Computed values

* Ba3ThSe5S2 (Imm2), As on S's site, in the growth that favours it most: r2SCAN+rVV10 with HSE06 band edges defect formation energy ΔHD,q (q = +1, EF = EV) 0.72 eV, defect formation energy ΔHD,q (q = 0, EF = EV) 1.76 eV, defect formation energy ΔHD,q (q = -1, EF = EV) 2.92 eV